Computed values

According to r2SCAN+U+rVV10, triclinic Cs1 Hg2 I8 Ti1 (#2) has an electron occupation of the 5p subshell per cesium atom of 6.0, a barycentre of the filled part of the Cs 5p band referenced to the valence band edge Ev of -7.74 eV, an electron occupation of the 5d subshell per mercury atom of 10, a barycentre of the filled part of the Hg 5d band referenced to the valence band edge Ev of -6.46 eV, an electron occupation of the 3d subshell per titanium atom of 2.6 and a barycentre of the filled part of the Ti 3d band referenced to the valence band edge Ev of -1.49 eV.